- C6H16Cl4CoN2 (C2/c): r2SCAN+rVV10 shifted to the HSE06 gap onset of direct absorption at 1 per μm 4.82 eV, calculated onset above band gap 0.02 eV, onset of direct absorption at 10 per μm 6.78 eV, direct absorption at 589 nm 0.00 per μm, efficiency of an ideal solar cell 0.5 μm thick by direct absorption 0.0 %
- C₇H₄N₄O₃Zn (P2₁/c, #14): r2SCAN+rVV10 shifted to the HSE06 gap onset of direct absorption at 1 per μm 4.64 eV, calculated onset above band gap 0.07 eV, onset of direct absorption at 10 per μm 4.76 eV, direct absorption at 589 nm 0.00 per μm, efficiency of an ideal solar cell 0.5 μm thick by direct absorption 0.0 %
- SnNb(PO4)3 (R3c): r2SCAN shifted to the HSE06 gap onset of direct absorption at 1 per μm 4.81 eV, calculated onset above band gap 0.11 eV, onset of direct absorption at 10 per μm 5.11 eV, direct absorption at 589 nm 0.00 per μm, efficiency of an ideal solar cell 0.5 μm thick by direct absorption 0.0 %
- PbGaO(BO₃) (Pnma, #62): r2SCAN shifted to the HSE06 gap onset of direct absorption at 1 per μm 4.82 eV, calculated onset above band gap 0.46 eV, onset of direct absorption at 10 per μm 4.95 eV, direct absorption at 589 nm 0.00 per μm, efficiency of an ideal solar cell 0.5 μm thick by direct absorption 0.0 %
- Mg₃FeAl₈Si₁₀O₃₆ (C2, #5): r2SCAN+U shifted to the HSE06 gap onset of direct absorption at 1 per μm 6.31 eV, calculated onset above band gap 2.08 eV, onset of direct absorption at 10 per μm 8.07 eV, direct absorption at 589 nm 0.00 per μm, efficiency of an ideal solar cell 0.5 μm thick by direct absorption 0.0 %
- Rb₂B₂Se₇ (C2/c, #15): r2SCAN+rVV10 shifted to the HSE06 gap onset of direct absorption at 1 per μm 3.06 eV, calculated onset above band gap 0.25 eV, onset of direct absorption at 10 per μm 3.31 eV, direct absorption at 589 nm 0.00 per μm, efficiency of an ideal solar cell 0.5 μm thick by direct absorption 3.7 %
- Cs₃SrPb₂F₉ (P3̄m1, #164): r2SCAN shifted to the HSE06 gap onset of direct absorption at 1 per μm 5.37 eV, calculated onset above band gap 0.10 eV, onset of direct absorption at 10 per μm 5.46 eV, direct absorption at 589 nm 0.00 per μm, efficiency of an ideal solar cell 0.5 μm thick by direct absorption 0.0 %
- Rb₃PrTb₂Se₆ (C2/m, #12): r2SCAN+rVV10 shifted to the HSE06 gap (remark: 4f levels left out) onset of direct absorption at 1 per μm 3.33 eV, calculated onset above band gap 0.66 eV, onset of direct absorption at 10 per μm 3.44 eV, direct absorption at 589 nm 0.00 per μm, efficiency of an ideal solar cell 0.5 μm thick by direct absorption 1.7 %
- erbium oxyselenide (P3̄m1, #164): r2SCAN shifted to the HSE06 gap (remark: 4f levels left out) onset of direct absorption at 1 per μm 4.15 eV, calculated onset above band gap 1.01 eV, onset of direct absorption at 10 per μm 4.92 eV, direct absorption at 589 nm 0.00 per μm, efficiency of an ideal solar cell 0.5 μm thick by direct absorption 0.2 %
- TlMnInBr4 (P21/m): r2SCAN+U+rVV10 shifted to the HSE06 gap onset of direct absorption at 1 per μm 3.78 eV, calculated onset above band gap 0.17 eV, onset of direct absorption at 10 per μm 4.01 eV, direct absorption at 589 nm 0.00 per μm, efficiency of an ideal solar cell 0.5 μm thick by direct absorption 0.4 %
- C₃₀H₃₉N₃O₇ (P1, #1): r2SCAN+rVV10 shifted to the HSE06 gap onset of direct absorption at 1 per μm 5.69 eV, calculated onset above band gap 0.29 eV, onset of direct absorption at 10 per μm 5.91 eV, direct absorption at 589 nm 0.00 per μm, efficiency of an ideal solar cell 0.5 μm thick by direct absorption 0.0 %
- C₁₀H₁₀N₁₂NiO₂ (P2₁/c, #14): r2SCAN+rVV10 shifted to the HSE06 gap onset of direct absorption at 1 per μm 4.24 eV, calculated onset above band gap 0.48 eV, onset of direct absorption at 10 per μm 4.88 eV, direct absorption at 589 nm 0.00 per μm, efficiency of an ideal solar cell 0.5 μm thick by direct absorption 0.1 %